Calculated properties

r2SCAN meta-GGA gives Fe2PrGe2 (I4/mmm) a field gradient Vzz (Fe) of -0.68 ×10²¹ V/m², a field gradient's asymmetry (Fe) of 0.00, a field gradient Vzz (Ge) of 8.39 ×10²¹ V/m², a field gradient's asymmetry (Ge) of 0.00, a quadrupole coupling size (Ge) of 39.8 MHz and a highest NQR line (Ge) of 6.63 MHz.
r2SCAN+rVV10 gives CaSO4·2H2O (C2/c) a field gradient Vzz (Ca) of 2.23 ×10²¹ V/m², a field gradient's asymmetry (Ca) of 0.23, a quadrupole coupling size (Ca) of 2.20 MHz, a highest NQR line (Ca) of 0.469 MHz, a field gradient Vzz (S) of 0.72 ×10²¹ V/m² and a field gradient's asymmetry (S) of 0.44.
r2SCAN meta-GGA predicts that Ir3Si (I4/mcm) has a field gradient Vzz (Si) of -2.42 ×10²¹ V/m² and a field gradient's asymmetry (Si) of 0.00.
r2SCAN+rVV10 predicts that Cs4CuAgP2 (C2/m) has a field gradient Vzz (Cs) of -7.54 ×10²¹ V/m², a field gradient's asymmetry (Cs) of 0.18, a quadrupole coupling size (Cs) of 0.626 MHz, a highest NQR line (Cs) of 0.134 MHz, a field gradient Vzz (Cu) of -10.3 ×10²¹ V/m² and a field gradient's asymmetry (Cu) of 0.12.